Computed values

1. Ni2MnGa (space group No. 139): r2SCAN meta-GGA volume per atom 12.0 Å^3/atom
2. ordered Ba0.5Sr1.5CuO2Se (space group No. 107): SevenNet-0 (machine-learned potential) volume per atom 19.0 Å^3/atom
3. ordered Nb2Co3Si0.5Ge0.5 (space group No. 187), 2/2 SL: MACE-MPA-0 (machine-learned potential) volume per atom 13.0 Å^3/atom
4. V2PdAg (space group P4/mmm): r2SCAN meta-GGA volume per atom 14.4 Å^3/atom
5. Hf2TeO6 (space group No. 14): r²SCAN+rVV10 volume per atom 12.4 Å^3/atom
6. LaPt4Sn12 (space group No. 204): r2SCAN meta-GGA volume per atom 24.9 Å^3/atom
7. Sr2Au2Sn (space group No. 12): DFT (PBEsol) volume per atom 26.7 Å^3/atom
8. HfSn2Te6 (space group No. 164): optB88-vdW volume per atom 33.5 Å^3/atom
9. Pt3O4 (space group No. 223): DFT (PBEsol) volume per atom 12.4 Å^3/atom
10. NbCu2 (space group No. 191): DFT (PBEsol) volume per atom 13.3 Å^3/atom
11. Mg2ZrO4 (space group No. 12): DFT (PBEsol) volume per atom 12.9 Å^3/atom
12. Fe15O16 (space group No. 2): r²SCAN+U volume per atom 10.5 Å^3/atom
13. In2Ga3AlAs6 (space group No. 1), C2 atomic arrangement with 43% mixed pairs: PET-OMat-S (machine-learned potential) volume per atom 25.6 Å^3/atom
14. RaAg2Au4 (space group No. 31): r2SCAN meta-GGA volume per atom 22.4 Å^3/atom
15. Fr3AmSb2O6 (space group No. 164): r2SCAN meta-GGA volume per atom 24.0 Å^3/atom
16. Ca3Zn2Ge4 (space group No. 12): r2SCAN meta-GGA volume per atom 21.2 Å^3/atom
17. Ca2YMg6 (space group No. 191): r2SCAN meta-GGA volume per atom 28.0 Å^3/atom
18. CoPtCrO6 (space group No. 15): r²SCAN+U volume per atom 10.1 Å^3/atom
19. Rh3Zn2In (space group No. 123): SevenNet-0 (machine-learned potential) volume per atom 15.0 Å^3/atom
20. Sc2GaSn3 (space group I41/amd): r2SCAN meta-GGA volume per atom 22.1 Å^3/atom
21. Bi2Sn3Sb6 (space group No. 160), at 0.5 GPa: PET-MAD-S 1.6 (machine-learned potential) volume per atom 30.8 Å^3/atom
22. RhLiZnGa (space group No. 6), uniaxial strain ε = +0.75% along [001]: MACE-MPA-0 (machine-learned potential) volume per atom 14.2 Å^3/atom
23. Na4C4P3N (space group Fmm2), Fmm2 order: r2SCAN meta-GGA volume per atom 21.2 Å^3/atom
24. Li2PbO3 (space group No. 12): r2SCAN meta-GGA volume per atom 10.8 Å^3/atom